First-principles data

| compound | symmetry | case | functional | remark | result |
|---|---|---|---|---|---|
| GaIr2Ni4Si | P-4m2, No. 115 | - | r²SCAN | - | imaginary part of the dielectric constant due to interband transitions at 0.5 eV 50; imaginary part of the dielectric constant due to interband transitions at 0.75 eV 38; imaginary part of the dielectric constant due to interband transitions at 1 eV 38; imaginary part of the dielectric constant due to interband transitions at 1.25 eV 37; imaginary part of the dielectric constant due to interband transitions at 1.5 eV 32; imaginary part of the dielectric constant due to interband transitions at 2 eV 27 |
| C12H13BrO3 | P2_1, No. 4 | - | r2SCAN+rVV10 | - | energy above the hull (EAH) 213 meV per atom; energy of cohesion 4.81 eV per atom; theoretical density 1.79 g/cm³ |
| AlAu6Cu | I4/mmm, No. 139 | - | r²SCAN | - | ⟨q_Bader⟩(Cu) 0.32 e; ⟨q_Bader⟩(Au) -0.39 e; ⟨q_Bader⟩(Al) 2.02 e |
| Cu3BaS3 | Pm-3n, No. 223 | - | r²SCAN | - | imaginary part of the dielectric constant due to interband transitions at 3 eV 4.4; imaginary part of the dielectric constant due to interband transitions at 5 eV 5.6 |
| In4Au2Ba3(100) slab | C2/m, No. 12 | outermost layer 2 In, subsurface Ba and, on the other side, outermost layer Ba, subsurface Au | r²SCAN | - | mean specific surface energy 0.62 J m⁻²; average isotropic surface stress (positive = tensile) 0.0 N/m |
| Sn2W2S5Se3 | P3m1, No. 156 | - | rev-vdW-DF2 | - | volume 21.6 Å³ per atom |
| Bi2Co2NbSc(001) slab | Pmn2_1, No. 31 | outermost layer half a layer of Co, subsurface Co and NbBi, from the bulk band edges | r²SCAN | - | CBM depth below vacuum 2.98 eV |
| C7H3BaNO4 | C2/c, No. 15 | - | r2SCAN+SOC | - | spin-orbit-induced spin splitting in the valence band 0.00 meV; valence-band spin-splitting coefficient α 0.00 eV Å; conduction band spin-splitting energy 0.00 meV; linear spin-splitting coefficient of the conduction band 0.00 eV Å |
| Re2RhBa4O12 | R3m, No. 160 | - | r²SCAN | - | ρλ figure of merit along the worst transport axis 346 ×10⁻¹⁶ Ω m²; degree of spin polarization of the current 100 % |
| Fe9V2La | R-3m, No. 166 | - | r²SCAN | - | E_f 0.07 eV per atom |
| La3Zn4Si2 | C2/m | - | r²SCAN | - | unscreened plasma energy of the conduction electrons 2.33 eV; lowest bare plasma energy over all polarisations 1.79 eV; first (lowest) plasmon energy 12.89 eV; percentage of solar radiation absorbed by an opaque slab 49 %; T_vis of a 10 nm film 28 %; width of the photon-energy range with hyperbolic dispersion 0.00 eV |
| IrRhY | Imma, No. 74 | - | r²SCAN | - | real relative permittivity (n² − k²) at 633 nm -13; dielectric loss factor ε″ at 633 nm wavelength 34 |
| La3MgC | C2/m | - | r²SCAN | - | elastic tensor component C46 0.5 GPa |
| V3O2F6 | P-1 | - | r2SCAN+U | - | net magnetic moment μ 0.00 μB per atom |
| Cd4Pd4La3 | Immm, No. 71 | - | optB88-vdW | - | density of electronic states g(E) within roughly 0.4 eV on either side of the Fermi level 0.590 states/eV per atom |
| strontianite (SrCO3) | Pnma | at 600 K | r²SCAN | - | κL along b 1.8 W m-1 K-1; lattice thermal conductivity along the c axis 1.9 W m-1 K-1 |
| SnGaO2 | R-3m, No. 166 | - | the Boltzmann equation for a metal (r2SCAN, scaled by Ziman's formula, with PBEsol's spin-orbit correction) | - | r2SCAN Ziman electron-phonon resistivity at 77 K, SOC-corrected where applicable 1.44 μΩ·cm |
| thortveitite-type erbium disilicate | - | - | r²SCAN | - | elastic tensor component C46 28.5 GPa |
| CdKCs2F6 | C2/m, No. 12 | neutral antisite K on the Cs sublattice, 30 atoms per supercell | HSE06 | doubtful: a missing or small moment may come from starting with too little spin, or none | density of electronic states g(E) within roughly 0.4 eV on either side of the Fermi level 0.537 states/eV per atom |
| Sr-hardystonite (strontium zinc silicate) | - | Nd on the Sr site | r2SCAN with HSE06 band edges | further charges may be stable | emission FWHM at 300 K for hole capture in charge state 0 0.67 eV |
| Rh2Ca2Sb | C2/c, No. 15 | - | r²SCAN | - | ρλ figure of merit along the worst transport axis 67.0 ×10⁻¹⁶ Ω m² |
| ZrHf3S8 | R-3m, No. 166 | - | HSE06+SOC | - | undoped a-axis Seebeck coefficient at 900 K -445 μV K⁻¹; c-axis Seebeck coefficient αc (undoped, T = 900 K) 267 μV K⁻¹ |
| HfZr3C2S2 | P3m1 | - | r²SCAN | - | ⟨q_Bader⟩(Hf) 1.89 e; ⟨q_Bader⟩(Zr) 1.80 e; ⟨q_Bader⟩(C) -2.23 e; ⟨q_Bader⟩(S) -1.42 e |
| CdNa4P2 | R-3m, No. 166 | - | r2SCAN+rVV10 shifted to the HSE06 gap | - | long-wavelength refractive index 2.41; optical dielectric constant 5.82; n at 589 nm 2.88; birefringence in the long-wavelength limit 0.617; refractive-index anisotropy at 589 nm 0.915; direct absorption onset at α = 1 μm⁻¹ 2.00 eV |
| Cu6BaO4 | Pnna, No. 52 | - | r2SCAN+U | - | calculated E_gap 1.72 eV |
| SnHg2SiP4 | I-4, No. 82 | face: (0 0 1) | r2SCAN+rVV10 | - | (001) surface energy (lowest-energy termination) 0.72 J m⁻² |
| Pt2Ir2Rh | C2/m, No. 12 | - | r²SCAN | - | E_f 0.03 eV per atom |
| Mg6AgSn5 | Cmmm | - | r²SCAN | - | density of electronic states at εF 0.33 per eV per atom |
| Ir2NiAu2 | R-3m | - | PET-OMat-S (machine-learned potential) | - | c44 60.71 GPa; Poisson's ratio (Hill) 0.352; longitudinal wave speed cL in a polycrystal 4.033 km s⁻¹; polycrystalline transverse sound velocity 1.927 km s⁻¹; Debye temperature from elastic constants 260.7 K |
| LiKO | Pnma, No. 62 | - | r²SCAN | - | per-atom electron population of the occupied K(3p) states 6.0; band center ε_3p − E_VBM of occupied K states -13.04 eV; per-atom electron population of the occupied O(2p) states 5.5; band center ε_2p − E_VBM of occupied O states -0.67 eV |
| tetragonal AgInSe2(101) with an orthorhombic Cu3Sn(100) overlayer | - | - | r2SCAN+rVV10 | this method failed a lab check: work of separation | work of separation 1.09 J m⁻² |
| NiCl2 | P63mc | sheet, 1 layer | rVV10 | - | energy of cleavage 0.29 J m⁻² |